| Crystal | Space group | Functional | Remark | Result |
|---|---|---|---|---|
| Fe4 Re1 V1 | F-43m, No. 216 | r2SCAN | doubtful | unit cell volume 299.2 Å³; number of formula units Z 4 |
| BaPbO3 | R-3 | optB88-vdW | - | conventional cell volume (hexagonal axes, 30 atoms) 534.7 Å³; volume per atom 17.82 Å³ |
| Ca2 F6 Zn1 | P-3m1, No. 164 | mBEEF | - | cell volume 109.1 Å³; number of formula units Z 1 |
| Cu2 Ge2 La1 | I4/mmm, No. 139 | SevenNet-l3i5 (machine-learned potential) | - | volume of the unit cell 183.8 Å³; number of formula units Z 2 |
| Ba1 Ga1 N1 | C2/m, No. 12 | r2SCANh | - | unit-cell volume 283.4 Å³; number of formula units Z 4 |
| Ag1 In1 Sn1 | F-43m, No. 216 | PBE+D3(BJ) | - | volume of the unit cell 309.7 Å³; number of formula units Z 4 |
| Ag1 Sb2 Y1 | P4/nmm, No. 129 | PBEsol | - | volume of the conventional unit cell (Z = 2) 187.8 Å³; volume per atom 23.48 Å³ |
| Nb2 Te3 | P2_1/m, No. 11 | r2SCAN+rVV10 | - | cell volume V (10 atoms) 245.8 Å³ |